AgSmS2 in P43212, tetragonal was studied in r²SCAN (remark: 4f levels left out), where its band-gap shift per unit pressure equals -119 meV/GPa, its calculated dE_g/d ln V equals 5.39 eV, its calculated hydrostatic deformation potential of the lowest direct gap (dE/d ln V) equals 5.23 eV and its bulk modulus equals 45.2 GPa.